As3 Cd4 Na1 [R-3m, #166], (0001) face | the study of adsorption in HSE06+D4 (starting from r²SCAN's structures) | energy of adsorption of CO from the D4-corrected HSE06 hybrid functional: -0.26 eV